First-principles data

Cu3Cd2AsO6 in C2/m by DFT-HSE06 => calculated smallest valence-to-conduction band gap at the same k-point 1.641 eV